La₃Cu₃Sb₄ [I4̄3d]
functional: DFT (r2SCAN)
volume per atom: 24 Å^3/atom

Sb₂Te₃, nanosheet
functional: DFT (PBE)
electron affinity: 4.4 eV